Computed values

1. LiBe2(BO3)F2 (C2): r2SCAN mass density 2.25 g/cc, decomposition energy ΔE$_{d}$ (compound minus competing phases) 80 meV/atom, cohesive energy 5.81 eV/atom
2. NaPt$_{4}$B$_{4}$ (I4/m): PBE mass density 11.48 g/cc, decomposition energy ΔE$_{d}$ (compound minus competing phases) 108 meV/atom, cohesive energy 5.56 eV/atom, total DOS at the Fermi energy 0.32 per eV per atom
3. LiVRhGa (F$\bar{4}$3m): r2SCAN+rVV10 mass density 7.43 g/cc, decomposition energy ΔE$_{d}$ (compound minus competing phases) 13 meV/atom, cohesive energy 4.33 eV/atom
4. Na2CdO2 (P212121): r2SCAN mass density 4.47 g/cc, decomposition energy ΔE$_{d}$ (compound minus competing phases) 13 meV/atom, cohesive energy 3.12 eV/atom
5. K$_{2}$AlF$_{5}$ (P4/mmm): PBE mass density 2.42 g/cc, decomposition energy ΔE$_{d}$ (compound minus competing phases) -4 meV/atom, cohesive energy 4.60 eV/atom [measured: K2AlF5 (K2AlF5-2, orthorhombic Pbcn): density 2.959 g/cm³ (single crystal, 293 K, X-ray density, single-crystal X-ray diffraction)]
6. KTl2ScF6 (R-3): r2SCAN mass density 5.56 g/cc, decomposition energy ΔE$_{d}$ (compound minus competing phases) -7 meV/atom, cohesive energy 4.54 eV/atom
7. CaBrCl (Pmn2$_{1}$): r2SCAN mass density 2.83 g/cc, decomposition energy ΔE$_{d}$ (compound minus competing phases) 7 meV/atom, cohesive energy 4.09 eV/atom
8. K$_{2}$CrOF$_{5}$ (Cmcm): r2SCAN+U mass density 2.97 g/cc
9. Li$_{3}$H(OH)$_{2}$ (P2$_{1}$/m): r2SCAN+D4 mass density 1.21 g/cc, decomposition energy ΔE$_{d}$ (compound minus competing phases) 51 meV/atom
10. RbSe$_{3}$Cl (R3m): r2SCAN mass density 3.499 g/cc, ⟨d$_{NN}$⟩ 2.675 Å, unit-cell edge length a 7.614 Å, unit cell dimension c 10.14 Å, average distance from the Se site to the atoms in its nearest-neighbour shell 2.404 Å
11. AuGeSb$_{2}$Se$_{5}$ (P2/m): r2SCAN+rVV10 mass density 6.46 g/cc, decomposition energy ΔE$_{d}$ (compound minus competing phases) 82 meV/atom, cohesive energy 3.18 eV/atom
12. tetragonal LiMnO2 (I41/amd): r2SCAN+U mass density 4.22 g/cc [measured: LiMnO2 (orthorhombic, Pmmn): density 4.2 g/cm³]
13. BaTa$_{2}$O$_{6}$ (Fm$\bar{3}$m): r2SCAN mass density 7.78 g/cc, decomposition energy ΔE$_{d}$ (compound minus competing phases) 76 meV/atom, cohesive energy 7.06 eV/atom [measured: BaTa2O6 (hexagonal, P6/mmm): density 7.65 g/cm³ (experimental density)]
14. MnN$_{2}$ (C222): r2SCAN mass density 3.51 g/cc, decomposition energy ΔE$_{d}$ (compound minus competing phases) 413 meV/atom, cohesive energy 4.25 eV/atom
15. Mn$_{6}$IrGa (P$\bar{6}$m2): r2SCAN mass density 8.60 g/cc, decomposition energy ΔE$_{d}$ (compound minus competing phases) 2 meV/atom, cohesive energy 3.92 eV/atom, total DOS at the Fermi energy 0.49 per eV per atom
16. NaSbSe2 (R-3m): r2SCAN mass density 4.86 g/cc, decomposition energy ΔE$_{d}$ (compound minus competing phases) 33 meV/atom, cohesive energy 2.89 eV/atom [measured: NaSbSe2 (β, NaCl type, high-temperature modification, Fm-3m): density 4.68 g/cm³ (directly measured, not X-ray density)]
17. Ruddlesden-Popper Ba2SnO4 (I4/mmm): r2SCAN mass density 6.60 g/cc, decomposition energy ΔE$_{d}$ (compound minus competing phases) -30 meV/atom, cohesive energy 5.28 eV/atom [measured: Ba2SnO4 (I4/mmm): density 6.4 g/cm³ (nanostructure, experimental, nanocrystalline powder, hydrostatic in toluene)]
18. Sr$_{2}$NbO$_{4}$ (I4/mmm): r2SCAN mass density 5.39 g/cc, cohesive energy 6.10 eV/atom, total DOS at the Fermi energy 0.22 per eV per atom
19. V$_{2}$SiB$_{2}$ (P$\bar{6}$m2): r2SCAN mass density 5.01 g/cc, decomposition energy ΔE$_{d}$ (compound minus competing phases) 84 meV/atom, cohesive energy 5.95 eV/atom, total DOS at the Fermi energy 0.45 per eV per atom
20. SrGa6 (P4/mmm): r2SCAN mass density 5.75 g/cc, cohesive energy 2.99 eV/atom, total DOS at the Fermi energy 0.297 per eV per atom
21. MnGeF$_{8}$ (C2/c): r2SCAN+U mass density 3.92 g/cc, decomposition energy ΔE$_{d}$ (compound minus competing phases) -1 meV/atom
22. CsCl-type RbBr (Pm$\bar{3}$m): PBEsol mass density 4.057 g/cc, ⟨d$_{NN}$⟩ 3.529 Å, unit-cell edge length a 4.075 Å, average of the 8 shortest interatomic distances from the Rb site 3.529 Å [measured: RbBr (cubic, Fm-3m): density 3.35 g/cm³ (298 K)]
23. Ta$_{3}$NbP$_{4}$ (C2): PBEsol mass density 10.18 g/cc, ⟨d$_{NN}$⟩ 2.511 Å, unit-cell edge length a 4.686 Å, unit-cell edge length b 11.28 Å, unit cell dimension c 4.686 Å, conventional unit-cell parameter β 90.09 deg
24. TbScNi$_{2}$Sb$_{2}$ (P$\bar{4}$m2): r2SCAN mass density 7.82 g/cc, decomposition energy ΔE$_{d}$ (compound minus competing phases) 20 meV/atom